LaAgCu [P-6m2] / MACE-MPA-0 (machine-learned potential) / volume of the conventional unit cell: 69.63 Å³ / number of formula units Z: 1
LaPd2Ga3 [P6/mmm] / LAK / volume of the conventional unit cell (6 atoms): 116.4 Å³
Ge [No. 63] / PBEsol / volume of the conventional unit cell (24 atoms): 598.8 Å³
Ag5PS4I2 [Amm2] / PET-OMat-S (machine-learned potential) / volume of the conventional unit cell (Z = 2): 598.1 Å³ / volume per atom: 24.92 Å³
LiAgP2S6 [No. 5] / PBEsol / volume of the conventional unit cell: 404.1 Å³ / number of formula units Z: 2
Mn4CuSn2Sb2 [No. 25] / r²SCAN / volume of the conventional unit cell (9 atoms): 177.8 Å³
InSc2AlSb4 [No. 160] / r²SCAN / volume of the conventional unit cell (hexagonal axes): 815.3 Å³ / number of atoms in the cell: 24
Mg2TlIn [No. 216] / PBE / volume of the conventional unit cell (Z = 4): 411.9 Å³
FeCoB2 [Amm2] / PET-OMat-S (machine-learned potential) / volume of the conventional unit cell: 62.85 Å³ / number of formula units Z: 2 / volume per atom: 7.857 Å³
Ge3Si2 [No. 166] / r²SCAN / volume of the conventional unit cell (hexagonal axes): 649.0 Å³ / number of atoms in the cell: 30
Eu3Ag2In9 [No. 71] / r²SCAN / volume of the conventional unit cell (28 atoms): 714.0 Å³
WMo [No. 67] / PET-OMat-S (machine-learned potential) / volume of the conventional unit cell (8 atoms): 127.9 Å³ / volume per atom: 15.99 Å³
body-centered cubic Mo / LDA / volume of the conventional unit cell (2 atoms): 30.16 Å³ / volume per atom: 15.08 Å³
C18H4F4N4S4 [P-1] / rVV10 / volume of the conventional unit cell (34 atoms): 406.9 Å³ / volume per atom: 11.97 Å³
MnPd5Bi [No. 123] / r²SCAN / volume of the conventional unit cell: 121.0 Å³ / number of atoms in the cell: 7
MgS [No. 176] / r²SCAN / volume of the conventional unit cell: 294.2 Å³ / number of formula units Z: 6